PSF3 [Pnma] by r²SCAN+D4, harmonic → r2SCAN ratio of the top to the bottom of the first phonon gap (1 if gapless) 2.86, ZPVE (r²SCAN) 69.5 meV/atom, vibrational entropy S_vib at 298 K (r2SCAN) 150.5 J/(mol K), Cv (r2SCAN, harmonic, T = 298 K) 91.5 J/(mol K)
MoO3 [Cc] by r²SCAN, harmonic → r2SCAN ratio of the top to the bottom of the first phonon gap (1 if gapless) 1.54, ZPVE (r²SCAN) 76.1 meV/atom, vibrational entropy S_vib at 298 K (r2SCAN) 74.0 J/(mol K) [measured: MoO3 (molybdite, Pnma): standard entropy = 18.58 cal/(mol K) (298 K)]
Na7Lu8CuS16 [Cm], element: Cu by r²SCAN, harmonic → r2SCAN ratio of the top to the bottom of the first phonon gap (1 if gapless) 1, ZPVE (r²SCAN) 34.1 meV/atom, vibrational entropy S_vib at 298 K (r2SCAN) 1014 J/(mol K), average vibrational frequency of Cu (r2SCAN) 110 cm^-1, copper mean force constant ⟨F⟩ calculated with r2SCAN 56 N/m, 1D u_rms(Cu) at 0 K (r2SCAN) 0.0532 Å
Ba2GaSbO6 [Fm-3m], element: Sb by r²SCAN, harmonic → r2SCAN ratio of the top to the bottom of the first phonon gap (1 if gapless) 1.12, ZPVE (r²SCAN) 56.0 meV/atom, vibrational entropy S_vib at 298 K (r2SCAN) 223 J/(mol K), average vibrational frequency of Sb (r2SCAN) 242 cm^-1, antimony mean force constant ⟨F⟩ calculated with r2SCAN 532 N/m, 1D u_rms(Sb) at 0 K (r2SCAN) 0.0272 Å
TaH [Cccm], element: H by r²SCAN, harmonic → r2SCAN ratio of the top to the bottom of the first phonon gap (1 if gapless) 5.43, ZPVE (r²SCAN) 136.0 meV/atom, vibrational entropy S_vib at 298 K (r2SCAN) 38.0 J/(mol K), Cv (r2SCAN, harmonic, T = 298 K) 25.8 J/(mol K), average vibrational frequency of H (r2SCAN) 1326 cm^-1, 1D u_rms(H) at 298 K (r2SCAN) 0.124 Å
Li2Ti2WOF14 [I41/a] by r²SCAN+rVV10, harmonic → r2SCAN ratio of the top to the bottom of the first phonon gap (1 if gapless) 1.03, ZPVE (r²SCAN) 61.3 meV/atom, vibrational entropy S_vib at 298 K (r2SCAN) 472 J/(mol K)
SrRu2Si2 [I4/mmm] by r²SCAN, harmonic → r2SCAN ratio of the top to the bottom of the first phonon gap (1 if gapless) 1.26, ZPVE (r²SCAN) 43.1 meV/atom, vibrational entropy S_vib at 298 K (r2SCAN) 135.5 J/(mol K), Cv (r2SCAN, harmonic, T = 298 K) 110.5 J/(mol K)
TeO2 [P-42_1m] by r²SCAN+rVV10, harmonic → r2SCAN ratio of the top to the bottom of the first phonon gap (1 if gapless) 1.06, ZPVE (r²SCAN) 60.9 meV/atom, vibrational entropy S_vib at 298 K (r2SCAN) 74.1 J/(mol K) [measured: TeO2 (P41212): standard entropy = 17.7 cal/(mol K) (298 K)]